{"compound": "RbAgTeCl6", "space_group": "No. 149", "method": "r²SCAN+rVV10", "distance to the next valence band [eV]": 0.00}
{"compound": "CsBiSe2", "space_group": "No. 166", "method": "r²SCAN+rVV10", "distance to the next valence band [eV]": 0.39}
{"compound": "CsGeNbS5", "space_group": "No. 2", "method": "r²SCAN+rVV10", "distance to the next valence band [eV]": 0.00}
{"compound": "Tl2BeGeTe4", "space_group": "No. 121", "method": "r²SCAN+rVV10", "distance to the next valence band [eV]": 0.32}
{"compound": "CsPbDyI6", "space_group": "No. 149", "method": "r²SCAN+rVV10", "distance to the next valence band [eV]": 0.30}
{"compound": "C22H14Cl2F4N6O2Zn", "space_group": "C2", "method": "r²SCAN+rVV10", "distance to the next valence band [eV]": 0.01}
{"compound": "Li4SeO5", "space_group": "No. 15", "method": "DFT (r2SCAN)", "distance to the next valence band [eV]": 0.05}
{"compound": "Y2Mo4O15", "space_group": "No. 14", "method": "DFT (r2SCAN)", "distance to the next valence band [eV]": 0.00}
{"compound": "beta-quartz GeO2", "space_group": "No. 180", "method": "DFT (r2SCAN)", "distance to the next valence band [eV]": 0.00}
{"compound": "CaAg2F8", "space_group": "P4/mcc", "method": "DFT (r2SCAN)", "distance to the next valence band [eV]": 0.00}
{"compound": "K3YSc2S6", "space_group": "C2/m", "method": "DFT (r2SCAN)", "distance to the next valence band [eV]": 0.00}
{"compound": "RbCdAlF6", "space_group": "No. 74", "method": "DFT (r2SCAN)", "distance to the next valence band [eV]": 0.33}
{"compound": "Tl2YNpO6", "space_group": "Fm-3m", "method": "DFT (r2SCAN)", "distance to the next valence band [eV]": 0.64}
{"compound": "Al2S3", "space_group": "No. 9", "method": "DFT (r2SCAN)", "distance to the next valence band [eV]": 0.73}
{"compound": "BaGaSnH", "space_group": "No. 156", "method": "DFT (r2SCAN)", "distance to the next valence band [eV]": 0.00}
{"compound": "RbNa3Ag2Bi2", "space_group": "No. 6", "method": "r²SCAN+rVV10", "distance to the next valence band [eV]": 0.09}
{"compound": "Li2IrCuH6", "space_group": "No. 164", "method": "DFT (r2SCAN)", "distance to the next valence band [eV]": 0.00}
{"compound": "Hg2Zn2OF6", "space_group": "No. 227", "method": "DFT (r2SCAN)", "distance to the next valence band [eV]": 0.00}
{"compound": "Cs2KIn3F12", "space_group": "No. 166", "method": "DFT (r2SCAN)", "distance to the next valence band [eV]": 0.00}
{"compound": "RbTl2ZnCl5", "space_group": "No. 140", "method": "r²SCAN+rVV10", "distance to the next valence band [eV]": 0.00}
{"compound": "Rb2ZnI4", "space_group": "No. 11", "method": "r²SCAN+rVV10", "distance to the next valence band [eV]": 0.03}
{"compound": "Rb3HoY2Se6", "space_group": "C2/m", "method": "r²SCAN+rVV10", "distance to the next valence band [eV]": 0.00}
{"compound": "K3BiZn2O6", "space_group": "No. 12", "method": "DFT (r2SCAN)", "distance to the next valence band [eV]": 0.03}
{"compound": "BaSrS2", "space_group": "No. 166", "method": "r²SCAN+rVV10", "distance to the next valence band [eV]": 0.00}